First-principles data

At the DFT (PBEsol) level, NaYSe2 [R-3m] shows a hole eff. mass (directional harmonic avg.) of 0.413 mₑ, a Voigt–Reuss–Hill shear modulus of 26.63 GPa, an E_Hill of 65.83 GPa, an elastic constant C11 of 92.10 GPa and an elastic constant C12 of 24.36 GPa.